Crystal; Space group; Functional; Result
Ti2SiMoC4; P3m1; MACE-MPA-0 (machine-learned potential); "unit cell volume 198.6 Å³; number of formula units Z 2; volume per atom 12.41 Å³"
ErCo4B; P6/mmm; DFT (PBE); "unit cell volume (Z = 2) 146.0 Å³; volume per atom 12.17 Å³"
VMoS3Se; P3m1; HSE06+D3(BJ); "unit cell volume 203.9 Å³; number of atoms in the cell 12"
CsRbSiH6; F-43m; DFT-LDA; "unit cell volume (36 atoms) 515.8 Å³; volume per atom 14.33 Å³"